DFT results

## CsLa3SnTe3 (P21/m)
r2SCAN+rVV10 results
total spin moment: 0.00 μB per formula unit

## orthorhombic Fe<sub>6</sub>AlSi<sub>5</sub> (iron aluminum silicide) (Immm)
r2SCAN results
total spin moment: 0.00 μB per formula unit

## RbLiOs2O6 (P63/mcm)
r2SCAN results
total spin moment: 0.00 μB per formula unit

## ilmenite NaBiO<sub>3</sub> (R-3)
r2SCAN results
total spin moment: 0.00 μB per formula unit

## CoFeRhS4 (P4122)
r2SCAN results
total spin moment: 2.00 μB per formula unit

## tetragonal Si<sub>2</sub>O<sub>3</sub>F<sub>2</sub> (I-42d)
r2SCAN results
total spin moment: 0.00 μB per formula unit

## monoclinic CaTiRhAgBi<sub>3</sub> (Pm)
r2SCAN results
total spin moment: 0.00 μB per formula unit

## trigonal Fe<sub>2</sub>Ni intermetallic (P-3m1)
TPSS results
total spin moment: 5.91 μB per formula unit

## orthorhombic SeO<sub>2</sub> (Pna2<sub>1</sub>)
r2SCAN+rVV10 results
total spin moment: 0.00 μB per formula unit

## orthorhombic Be<sub>2</sub>AlPN<sub>4</sub> (Pnma)
r2SCAN results
total spin moment: 0.00 μB per formula unit

## In2WO4 (C2/c)
PBE results
total spin moment: 0.00 μB per formula unit

## rhombohedral NiTi<sub>3</sub>S<sub>6</sub> (nickel titanium sulfide) (R-3)
PBE results
total spin moment: 0.00 μB per formula unit

## rhombohedral Ti<sub>2</sub>SiTe<sub>2</sub> (R-3m)
PBE results
total spin moment: 0.00 μB per formula unit

## monoclinic NpHBr<sub>6</sub> (C2/m)
r2SCAN+rVV10 results
total spin moment: 0.00 μB per formula unit

## orthorhombic BaSrPt<sub>2</sub>O<sub>6</sub> (barium strontium platinum oxide) (Pmmn)
r2SCAN results
total spin moment: 0.00 μB per formula unit

## orthorhombic Cs<sub>2</sub>Co<sub>2</sub>O<sub>5</sub> (cesium cobalt oxide) (Cmcm)
r2SCAN+U results
total spin moment: 0.00 μB per formula unit

## CuCdIn4 (P4/mcc)
r2SCAN+rVV10 results
total spin moment: 0.00 μB per formula unit

## monoclinic K<sub>5</sub>Na<sub>2</sub>LiSi<sub>8</sub> (potassium sodium lithium silicide) (P2<sub>1</sub>)
r2SCAN results
total spin moment: 0.00 μB per formula unit

## ThMn12-type TiBe<sub>12</sub>
optB86b-vdW results
total spin moment: 0.00 μB per formula unit

## tetragonal La<sub>2</sub>Rh<sub>4</sub>P<sub>3</sub> (lanthanum rhodium phosphide) (I-4m2)
r2SCAN results
total spin moment: 0.00 μB per formula unit

## Gd2Rh2CdSn3 (Cmcm)
PBE+U results
total spin moment: 0.00 μB per formula unit

## trigonal InTiO<sub>3</sub> (indium titanium oxide) (P-31m)
r2SCAN+U results
total spin moment: 0.00 μB per formula unit

## Li3CrI6 (C2/m)
r2SCAN+rVV10 results
remark: the magnetic order is undecided
total spin moment: 3.0 μB per formula unit

## trigonal LaMg<sub>2</sub>VN<sub>4</sub> (lanthanum magnesium vanadium nitride) (P3<sub>1</sub>21)
r2SCAN results
total spin moment: 0.00 μB per formula unit

## triclinic CuMnRh<sub>2</sub>F<sub>12</sub> (copper manganese rhodium fluoride) (P-1)
PBE results
remark: not the ground state; doubtful
total spin moment: 4.12 μB per formula unit

## Na2AgCu3O6 (C2/m)
r2SCAN+rVV10 results
total spin moment: 0.00 μB per formula unit

## tetragonal Zn<sub>2</sub>SnSiAs<sub>4</sub> (I-42m)
r2SCAN+rVV10 results
total spin moment: 0.00 μB per formula unit

## monoclinic Rb<sub>3</sub>Pu(AsO<sub>4</sub>)<sub>2</sub> (C2/m)
r2SCAN results
total spin moment: 0.00 μB per formula unit

## Sr6RhN (C2/m)
r2SCAN+rVV10 results
total spin moment: 0.18 μB per formula unit

## tetragonal W<sub>2</sub>Tc<sub>5</sub>Ge<sub>2</sub> (tungsten technetium germanide) (I4mm)
r2SCAN results
total spin moment: 0.00 μB per formula unit

## triclinic Ca<sub>16</sub>Ge<sub>15</sub>O<sub>48</sub>N (P-1)
r2SCANh results
remark: the magnetic order is undecided
total spin moment: 1.00 μB per formula unit

## triclinic YCrVO<sub>7</sub> (yttrium chromium vanadium oxide) (P1)
r2SCAN+U results
total spin moment: 0.00 μB per formula unit